Computed values

- HgAg2GeS4 in I-42m, #121: HSE06 with spin–orbit coupling Seebeck coefficient S of the undoped material at 900 K -488 μV/K
- NbSiAs in P4/nmm, #129: HSE06 with spin–orbit coupling Seebeck coefficient S of the undoped material at room temperature 2 μV/K, Seebeck coefficient S of the undoped material at 600 K -10 μV/K, Seebeck coefficient S of the undoped material at 900 K -16 μV/K
- As8Te9 in R-3m: HSE06 with spin–orbit coupling intrinsic Seebeck coefficient along the a axis at room temperature -65 μV/K, intrinsic Seebeck coefficient along the a axis at 600 K -46 μV/K, intrinsic Seebeck coefficient along the a axis at 900 K -41 μV/K
- Ca2SnTe3 in Immm: r²SCAN with spin–orbit coupling (remark: The undoped crystal's own electrons and holes change the coefficient by 10 μV/K or more up to 10¹⁸ per cm³ at 900 K, and the second set's often at heavier doping and lower temperature too. Those values hang on the gap, and on giving electrons and holes the same relaxation time. r2SCAN usually makes a gap too narrow. HSE06 gives these bands a gap of 1.51 eV) Seebeck coefficient S of the undoped material at 600 K -404 μV/K, Seebeck coefficient S of the undoped material at 900 K -284 μV/K
- TlBiS2 (thallium bismuth sulfide) in R-3m, #166: HSE06 with spin–orbit coupling Seebeck coefficient S of the undoped material at room temperature -46 μV/K, Seebeck coefficient S of the undoped material at 600 K -40 μV/K, Seebeck coefficient S of the undoped material at 900 K -39 μV/K
- BiGeTe3 in P-31m: r²SCAN with spin–orbit coupling (remark: The undoped crystal's own electrons and holes change the coefficient by 10 μV/K or more up to 10¹⁸ per cm³ at 300 K, up to 10¹⁹ at 600 K and up to 10²⁰ at 900 K, and the second set's often at heavier doping and lower temperature too. Those values, of which some even have their sign reversed, hang on the gap, and on giving electrons and holes the same relaxation time. r2SCAN usually makes a gap too narrow. HSE06 gives these bands a gap of 0.08 eV) intrinsic Seebeck coefficient along the a axis at room temperature -122 μV/K, intrinsic Seebeck coefficient along the a axis at 600 K -101 μV/K, intrinsic Seebeck coefficient along the a axis at 900 K -77 μV/K, Seebeck coefficient along c at zero doping and T = 300 K 81 μV/K, Seebeck coefficient along c at zero doping and T = 600 K 86 μV/K, Seebeck coefficient along c at zero doping and T = 900 K 42 μV/K
- ordered Hg0.5Cd0.5Te in I-42d, #122: r²SCAN with spin–orbit coupling (remark: The undoped crystal's own electrons and holes change the coefficient by 10 μV/K or more up to 10¹⁸ per cm³ at 300 K, up to 10¹⁹ at 600 K and up to 10¹⁹ at 900 K, and the second set's often at heavier doping and lower temperature too. Those values, of which some even have their sign reversed, hang on the gap, and on giving electrons and holes the same relaxation time. r2SCAN usually makes a gap too narrow. HSE06 gives these bands a gap of 0.48 eV) intrinsic Seebeck coefficient along the a axis at room temperature -169 μV/K, intrinsic Seebeck coefficient along the a axis at 600 K -107 μV/K, intrinsic Seebeck coefficient along the a axis at 900 K -87 μV/K, Seebeck coefficient along c at zero doping and T = 300 K -168 μV/K, Seebeck coefficient along c at zero doping and T = 600 K -107 μV/K, Seebeck coefficient along c at zero doping and T = 900 K -86 μV/K
- SnNb3S6 in P63/mcm: r²SCAN with spin–orbit coupling (remark: The undoped crystal's own electrons and holes change the coefficient by 10 μV/K or more up to 10²¹ per cm³ at 300 K, up to 10²¹ at 600 K and up to 10²¹ at 900 K, and the second set's often at heavier doping and lower temperature too. Those values hang on the overlap, and on giving electrons and holes the same relaxation time. r2SCAN can close a real gap. HSE06 gives these bands no gap) Seebeck coefficient S of the undoped material at room temperature 14 μV/K, Seebeck coefficient S of the undoped material at 600 K 28 μV/K, Seebeck coefficient S of the undoped material at 900 K 40 μV/K
- AlNi2Ti2Sb in I-42d, #122: r²SCAN with spin–orbit coupling (remark: The undoped crystal's own electrons and holes change the coefficient by 10 μV/K or more up to 10¹⁹ per cm³ at 600 K and up to 10²⁰ at 900 K, and the second set's often at heavier doping and lower temperature too. Those values, of which some even have their sign reversed, hang on the gap, and on giving electrons and holes the same relaxation time. HSE06 gives these bands a gap of 0.79 eV) intrinsic Seebeck coefficient along the a axis at 600 K -314 μV/K, intrinsic Seebeck coefficient along the a axis at 900 K -266 μV/K, Seebeck coefficient along c at zero doping and T = 600 K -353 μV/K, Seebeck coefficient along c at zero doping and T = 900 K -276 μV/K
- HfAlCuS4 in Imma, #74: r²SCAN with spin–orbit coupling (remark: The undoped crystal's own electrons and holes change the coefficient by 10 μV/K or more up to 10¹⁹ per cm³ at 600 K and up to 10²⁰ at 900 K, and the second set's often at heavier doping and lower temperature too. Those values, of which some even have their sign reversed, hang on the gap, and on giving electrons and holes the same relaxation time. r2SCAN usually makes a gap too narrow. HSE06 gives these bands a gap of 1.08 eV) intrinsic Seebeck coefficient along the a axis at room temperature -409 μV/K, intrinsic Seebeck coefficient along the a axis at 600 K -189 μV/K, intrinsic Seebeck coefficient along the a axis at 900 K -137 μV/K, intrinsic Seebeck coefficient along the b axis at room temperature -197 μV/K, intrinsic Seebeck coefficient along the b axis at 600 K -69 μV/K, intrinsic Seebeck coefficient along the b axis at 900 K -57 μV/K
- alpha-HoSF: r²SCAN with spin–orbit coupling intrinsic Seebeck coefficient along the a axis at 900 K -399 μV/K, Seebeck coefficient along c at zero doping and T = 900 K -774 μV/K
- CdIn4P4S in R3m: r²SCAN with spin–orbit coupling (remark: The undoped crystal's own electrons and holes change the coefficient by 10 μV/K or more up to 10¹⁸ per cm³ at 900 K, and the second set's often at heavier doping and lower temperature too. Those values hang on the gap, and on giving electrons and holes the same relaxation time. r2SCAN usually makes a gap too narrow. HSE06 gives these bands a gap of 1.28 eV) Seebeck coefficient S of the undoped material at 600 K -609 μV/K, Seebeck coefficient S of the undoped material at 900 K -405 μV/K
- HfBaN2 in P4/nmm, #129: r²SCAN with spin–orbit coupling intrinsic Seebeck coefficient along the a axis at 900 K -403 μV/K
- In2SiTe in I-42d: r²SCAN with spin–orbit coupling (remark: The undoped crystal's own electrons and holes change the coefficient by 10 μV/K or more up to 10¹⁸ per cm³ at 900 K, and the second set's often at heavier doping and lower temperature too. Those values hang on the gap, and on giving electrons and holes the same relaxation time. r2SCAN usually makes a gap too narrow. HSE06 gives these bands a gap of 0.98 eV) Seebeck coefficient S of the undoped material at 600 K -449 μV/K, Seebeck coefficient S of the undoped material at 900 K -317 μV/K
- MgP4 (magnesium tetraphosphide) in P21/c, #14: r²SCAN with spin–orbit coupling (remark: The undoped crystal's own electrons and holes change the coefficient by 10 μV/K or more up to 10¹⁹ per cm³ at 900 K, and the second set's often at heavier doping and lower temperature too. Those values hang on the gap, and on giving electrons and holes the same relaxation time. r2SCAN usually makes a gap too narrow. HSE06 gives these bands a gap of 1.20 eV) Seebeck coefficient along the maximum-conductivity direction at zero doping and T = 600 K -368 μV/K, Seebeck coefficient along the maximum-conductivity direction at zero doping and T = 900 K -276 μV/K, thermoelectric power of the undoped crystal along its second-best conducting axis at 600 K 271 μV/K, thermoelectric power of the undoped crystal along its second-best conducting axis at 900 K 236 μV/K, undoped Seebeck coefficient along the third-best conducting direction at 600 K 92 μV/K, undoped Seebeck coefficient along the third-best conducting direction at 900 K 58 μV/K
- BiSnSr2P in P21/m, #11: r²SCAN with spin–orbit coupling (remark: The undoped crystal's own electrons and holes change the coefficient by 10 μV/K or more up to 10¹⁹ per cm³ at 600 K and up to 10²⁰ at 900 K, and the second set's often at heavier doping and lower temperature too. Those values, of which some even have their sign reversed, hang on the gap, and on giving electrons and holes the same relaxation time. r2SCAN usually makes a gap too narrow. HSE06 gives these bands a gap of 0.40 eV) Seebeck coefficient S of the undoped material at room temperature -341 μV/K, Seebeck coefficient S of the undoped material at 600 K -231 μV/K, Seebeck coefficient S of the undoped material at 900 K -186 μV/K